{"formula": "BaRh2Sb2 (barium rhodium antimonide)", "sg": "I4/mmm", "xc": "PBEsol", "volume of the conventional unit cell [Å³]": 239.6, "number of formula units Z": 2}
{"formula": "HgMgZnS3 (mercury magnesium zinc sulfide)", "sg": "Cm", "xc": "r2SCAN+D4", "volume of the conventional unit cell [Å³]": 537.9, "number of formula units Z": 4}
{"formula": "TiRh2Sn intermetallic", "sg": "I4/mmm", "xc": "PET-MAD-S 1.6 (machine-learned potential)", "volume of the conventional unit cell (Z = 2) [Å³]": 124.6, "volume per atom [Å³]": 15.57}
{"formula": "cubic potassium hexachlorostannate(IV)", "sg": "Fm-3m", "xc": "PBEsol", "volume of the conventional unit cell [Å³]": 976.1, "number of atoms in the cell": 36}
{"formula": "InBP2", "sg": "R3m", "xc": "PET-OMat-S (machine-learned potential)", "volume of the conventional unit cell (hexagonal axes) [Å³]": 219.4, "number of formula units Z": 3}
{"formula": "Al2As5BGaIn", "sg": "Cm", "xc": "PET-MAD-S 1.6 (machine-learned potential)", "volume of the conventional unit cell [Å³]": 434.9, "number of atoms in the cell": 20, "volume per atom [Å³]": 21.74}
{"formula": "hcp elemental silver", "sg": "P63/mmc", "xc": "PBEsol+D3(BJ)", "volume of the conventional unit cell (2 atoms) [Å³]": 31.82, "volume per atom [Å³]": 15.91}
{"formula": "Cu2ZnAl2Se5", "sg": "Cm", "xc": "PBEsol", "volume of the conventional unit cell [Å³]": 430.2, "number of atoms in the cell": 20}
{"formula": "Zn3MnS4 (zinc manganese sulfide)", "sg": "P-4m2", "xc": "r2SCAN", "volume of the conventional unit cell (8 atoms) [Å³]": 159.9, "volume per atom [Å³]": 19.99}
{"formula": "CsCl-type RuTi", "xc": "PET-OMAD-S (machine-learned potential)", "volume of the conventional unit cell (2 atoms) [Å³]": 28.20}
{"formula": "Tl3La2USe6", "sg": "C2/m", "xc": "r2SCAN+rVV10", "volume of the conventional unit cell (Z = 2) [Å³]": 748.3}
{"formula": "geikielite (magnesium metatitanate)", "xc": "HSEsol", "volume of the conventional unit cell (hexagonal axes, Z = 6) [Å³]": 299.1}
{"formula": "Sr3ZrSe5", "sg": "C2/m", "xc": "r2SCAN", "volume of the conventional unit cell [Å³]": 1126, "number of formula units Z": 4}
{"formula": "wurtzite gallium(III) arsenide", "sg": "P63mc", "xc": "SevenNet-l3i5+D3(BJ) (machine-learned potential)", "volume of the conventional unit cell (4 atoms) [Å³]": 91.57}
{"formula": "Ag3NiIn2 intermetallic", "sg": "Pm", "xc": "SevenNet-0 (machine-learned potential)", "volume of the conventional unit cell (6 atoms) [Å³]": 108.5}
{"formula": "CHf4N3", "sg": "Pm-3m", "xc": "SevenNet-l3i5 (machine-learned potential)", "volume of the conventional unit cell [Å³]": 95.03, "number of atoms in the cell": 8}
{"formula": "EuLi4P3 (europium lithium phosphide)", "sg": "P4/mmm", "xc": "optPBE-vdW", "volume of the conventional unit cell [Å³]": 137.8, "number of formula units Z": 1}
{"formula": "alpha-silver difluoride", "xc": "r2SCAN+rVV10", "volume of the conventional unit cell (12 atoms) [Å³]": 163.2}
{"formula": "Sr5In2Se6", "sg": "R-3m", "xc": "r2SCAN", "volume of the conventional unit cell (hexagonal axes) [Å³]": 1184, "number of formula units Z": 3}
{"formula": "ZnSO4·7H2O", "sg": "P212121", "xc": "r2SCAN0", "volume of the conventional unit cell (Z = 4) [Å³]": 946.1, "volume per atom [Å³]": 8.760}
{"formula": "marcasite FeTe2", "sg": "Pnnm", "xc": "r2SCAN", "volume of the conventional unit cell [Å³]": 127.1, "number of atoms in the cell": 6}
{"formula": "GaAl2P2N", "sg": "Imm2", "xc": "PET-OMat-S (machine-learned potential)", "volume of the conventional unit cell [Å³]": 205.7, "number of formula units Z": 2, "volume per atom [Å³]": 17.14}
{"formula": "alpha-copper thiocyanate", "xc": "r2SCAN+rVV10", "volume of the conventional unit cell (Z = 8) [Å³]": 505.3, "volume per atom [Å³]": 15.79}
{"formula": "ThPd5Ga2 intermetallic", "sg": "I4/mmm", "xc": "r2SCAN", "volume of the conventional unit cell (Z = 2) [Å³]": 264.5, "volume per atom [Å³]": 16.53}
{"formula": "InAl5N4As2", "sg": "R3", "xc": "r2SCAN", "volume of the conventional unit cell (hexagonal axes, 36 atoms) [Å³]": 567.8}
{"formula": "zinc-blende silicon carbide", "xc": "r2SCAN", "volume of the conventional unit cell (8 atoms) [Å³]": 82.61}
{"formula": "LuAlO3 (LuAP)", "sg": "R3c", "xc": "r2SCAN", "volume of the conventional unit cell (hexagonal axes) [Å³]": 300.3, "number of formula units Z": 6}
{"formula": "CaMg5ZnCu intermetallic", "sg": "C2/m", "xc": "MACE-MPA-0 (machine-learned potential)", "volume of the conventional unit cell [Å³]": 724.2, "number of formula units Z": 4}
{"formula": "Ga7Ta8ReF48 (gallium tantalum rhenium fluoride)", "sg": "P1", "xc": "r2SCAN", "volume of the conventional unit cell (Z = 1) [Å³]": 1092}
{"formula": "Y2AuZn intermetallic", "sg": "Fm-3m", "xc": "PET-MAD-S 1.6 (machine-learned potential)", "volume of the conventional unit cell (16 atoms) [Å³]": 365.0}
{"formula": "BaAgBiTe3 (barium silver bismuth telluride)", "sg": "P21/m", "xc": "PET-MAD-S 1.6 (machine-learned potential)", "volume of the conventional unit cell [Å³]": 419.1, "number of formula units Z": 2}
{"formula": "AgF2LiPb2Te2", "sg": "P-4m2", "xc": "PET-MAD-S 1.6 (machine-learned potential)", "volume of the conventional unit cell (Z = 1) [Å³]": 179.8, "volume per atom [Å³]": 22.48}